Y10Ge3Bi3 [P-62m]
functional: r²SCAN, intrinsic part, bands filled at 300 K
remark: two meshes differ by 11
collinear spin Hall conductivity from r2SCAN with spins parallel to the spin current: 5 ħ/e S/cm

Bi2 Mg1 Sn2 [No. 36]
functional: r²SCAN, intrinsic part, bands filled at 300 K
collinear spin Hall conductivity from r2SCAN with spins parallel to the spin current: 102 ħ/e S/cm
spin Hall conductivity σSH from the r2SCAN meta-GGA: 471 ħ/e S/cm